Simulation summary

Sr2GeSiN4 (space group I-4) by DFT (PBEsol) -> lowest optical phonon at the zone centre (negative if imaginary) 130.5 cm⁻¹, mean electronic relative permittivity 5.468, long-wavelength refractive index (mean over directions) 2.338, birefringence (extraordinary less ordinary index) -0.099
AlInSbBi (space group Pmm2), -0.8% biaxial strain in the (010) plane by DFT (r2SCAN) -> lowest optical phonon at the zone centre (negative if imaginary) 39.89 cm⁻¹
Ta2Cr3Mn (space group R-3m), cell parameters taken from Ta2V3Mn by DFT (r2SCAN) -> lowest optical phonon at the zone centre (negative if imaginary) 120.4 cm⁻¹
MgBi2Te4 (space group R-3m), [0001]–[1-100] shear strain: +2.4% by SevenNet-l3i5+D3(BJ) (machine-learned potential) -> lowest optical phonon at the zone centre (negative if imaginary) 30.30 cm⁻¹
K6Au4BrCl (space group I4/mmm) by BEEF-vdW -> lowest optical phonon at the zone centre (negative if imaginary) 28.18 cm⁻¹
ZrAuGa2 (space group P4/mmm), external pressure of 1.5 GPa by DFT (PBEsol) -> lowest optical phonon at the zone centre (negative if imaginary) 70.23 cm⁻¹
Cd2ZnO3 (space group Cc), external pressure of 5 GPa by DFT (r2SCAN) -> lowest optical phonon at the zone centre (negative if imaginary) 38.58 cm⁻¹
Sr2IrNi (space group R3m) by r2SCAN+D3(BJ) -> lowest optical phonon at the zone centre (negative if imaginary) 80.18 cm⁻¹
thortveitite-type scandium digermanate (space group C2/m) by MACE-MPA-0+D3(BJ) (machine-learned potential) -> lowest optical phonon at the zone centre (negative if imaginary) -52.74 cm⁻¹
ZrIrAl (space group P6_3/mmc) by DFT (PBEsol) -> lowest optical phonon at the zone centre (negative if imaginary) -108.4 cm⁻¹
Re3S5Se (space group P3m1) by rVV10 -> lowest optical phonon at the zone centre (negative if imaginary) 20.45 cm⁻¹
HfZr2NbN4 (space group Pmm2) by DFT (PBEsol) -> lowest optical phonon at the zone centre (negative if imaginary) 143.8 cm⁻¹, electron-phonon coupling constant λ 0.442, electrons' mean free path at 300 K 5.981 nm
SnSi4Ge2C (space group Pm), +2% equibiaxial strain in (001), other strain components zero by DFT (PBEsol) -> lowest optical phonon at the zone centre (negative if imaginary) 58.26 cm⁻¹
CoWF6 (space group R-3) by PET-OMat-S (machine-learned potential) -> lowest optical phonon at the zone centre (negative if imaginary) 93.21 cm⁻¹
TiTaO4 (space group I4_1md) by SevenNet-l3i5 (machine-learned potential) -> lowest optical phonon at the zone centre (negative if imaginary) 86.64 cm⁻¹
AgZnInS3 (space group Cm) by DFT (PBEsol) -> lowest optical phonon at the zone centre (negative if imaginary) 39.76 cm⁻¹
Ag7Sn (space group Fm-3m), (111) in-plane biaxial strain of +0.5% by DFT (PBEsol) -> lowest optical phonon at the zone centre (negative if imaginary) 65.88 cm⁻¹
TaW2Ag (space group Fm-3m) by DFT (PBEsol) -> lowest optical phonon at the zone centre (negative if imaginary) 93.80 cm⁻¹
Al3AsSb2 (space group P3m1) by DFT (r2SCAN) -> lowest optical phonon at the zone centre (negative if imaginary) 50.48 cm⁻¹, mean lattice thermal conductivity at 300 K 38.94 W/(m K), lattice thermal conductivity across the c axis at 300 K 41.28 W/(m K), lattice thermal conductivity along the c axis at 300 K 34.26 W/(m K), mean lattice thermal conductivity at 300 K with a single isotope of each element 39.94 W/(m K)
IrPt2Ag (space group Pmmm) by hybrid DFT (HSE06) -> lowest optical phonon at the zone centre (negative if imaginary) 93.40 cm⁻¹
ordered Ba0.5Ca0.5F2 (space group Cmc2_1) by DFT (r2SCAN) -> lowest optical phonon at the zone centre (negative if imaginary) 67.59 cm⁻¹, mean electronic relative permittivity 2.183, long-wavelength refractive index (mean over directions) 1.477
AuGaTe2 (space group I-42d), cell parameters taken from AgGaTe2 by DFT (r2SCAN) -> lowest optical phonon at the zone centre (negative if imaginary) 18.82 cm⁻¹
Ba2SiGeO6 (space group Fm-3m) by DFT (r2SCAN) (remark: doubtful: two programs disagree under PBEsol) -> lowest optical phonon at the zone centre (negative if imaginary) -185.6 cm⁻¹
Mg3Cd3S5Se (space group P3m1) by DFT (r2SCAN) -> lowest optical phonon at the zone centre (negative if imaginary) 29.97 cm⁻¹, mean lattice thermal conductivity at 300 K 9.730 W/(m K), lattice thermal conductivity across the c axis at 300 K 12.08 W/(m K), mean lattice thermal conductivity at 300 K with a single isotope of each element 10.15 W/(m K)